## Au4InTlK2I8 [P222, #16]
DFT-PBEsol results
remark: doubtful
conduction-band effective mass: 0.72 m0

## InCs2H4F [P4/mmm, #123]
DFT-PBEsol results
conduction-band effective mass: 0.46 m0

## InAlPSb [P2221]
DFT-r2SCAN results
conduction-band effective mass: 0.13 m0

## C4H8N10O8 [P-1, #2], biaxial ε∥ = +1.6%, (010) plane
r2SCAN+rVV10 results
remark: doubtful
conduction-band effective mass: 4.24 m0

## Na3LaMn3O15As3 [P63/m, #176]
r2SCAN+U results
conduction-band effective mass: 3.40 m0

## V2LuLaO8 [I-4m2, #119], 1:1 superlattice
DFT-PBEsol results
conduction-band effective mass: 1.16 m0

## HfY2MgO6 [P21/c, #14]
r2SCAN+D3(BJ) results
conduction-band effective mass: 1.11 m0

## CdTlLiSe3 [Cm, #8]
r2SCAN+rVV10 results
conduction-band effective mass: 0.16 m0

## C6H4ClNO [P21, #4], under 1 GPa
r2SCAN+D4 results
conduction-band effective mass: 5.30 m0

## ordered Rb0.5Li0.5AcO2 [Cmcm, #63]
DFT-r2SCAN results
conduction-band effective mass: 0.47 m0

## Cs2AgCuCl4 [Fddd]
r2SCAN+rVV10 results
conduction-band effective mass: 0.44 m0

## wurtzite CdS [P63mc]
r2SCAN+rVV10 results
conduction-band effective mass: 0.17 m0
experimental value: electron mass 0.2 m_e (0 K)

## ordered Li2SiSe0.5S2.5 [P1, #1]
DFT-r2SCAN results
remark: doubtful
conduction-band effective mass: 0.50 m0

## InZn3AgSe5 [P1, #1]
DFT-PBEsol results
conduction-band effective mass: 0.06 m0

## Ca2CrTa2O8 [P-1]
r2SCAN+U results
conduction-band effective mass: 12.00 m0

## CdCsP [P-6m2, #187]
v2-sregTM results
conduction-band effective mass: 0.07 m0

## HfBaS3 [R-3, #148]
r2SCAN+rVV10 results
conduction-band effective mass: 1.10 m0

## Mg3Cd2Zn3O8 [Cm], at 12 GPa
DFT-r2SCAN results
conduction-band effective mass: 0.29 m0

## NpCdSr2O6 [P21/c, #14]
DFT-r2SCAN results
conduction-band effective mass: 8.30 m0

## TiCu2KCl8 [P-1, #2]
r2SCAN+U+rVV10 results
conduction-band effective mass: 6.50 m0

## La2S2HF [P-6m2, #187], using the La2Se2HF cell parameters
DFT-r2SCAN results
conduction-band effective mass: 0.58 m0

## ZrGeSe3S [Cmc21]
r2SCAN+rVV10 results
conduction-band effective mass: 0.64 m0

## ScHOSe [Cmc21, #36]
AK13 results
remark: doubtful
conduction-band effective mass: 2.17 m0

## Ag2GeS3 [Cc, #9]
EV93 results
conduction-band effective mass: 0.21 m0

## NpLi2Te3 [C2/m, #12]
r2SCAN+rVV10 results
conduction-band effective mass: 6.10 m0

## In3AsSe3 [Cm, #8]
r2SCAN+rVV10 results
conduction-band effective mass: 0.11 m0

## Cs4CaCl6 [R-3c]
r2SCAN+rVV10 results
conduction-band effective mass: 0.49 m0

## BaSnTeO6 [P-6c2]
vdW-DF2 results
conduction-band effective mass: 0.46 m0

## CuLuB5O10 [Ibam, #72]
DFT-r2SCAN results
conduction-band effective mass: 42.00 m0

## Na2PbNpS4 [P2/m]
DFT-r2SCAN results
conduction-band effective mass: 12.00 m0

## Pb7STe6 [C2/m], +1% biaxial strain in the (001) plane
DFT-PBEsol results
conduction-band effective mass: 0.17 m0

## ordered Ga0.75Al0.25As0.25Sb0.75 [Pmm2, #25]
TPSS results
remark: doubtful: the gap is so narrow that the bands may be inverted
conduction-band effective mass: 0.12 m0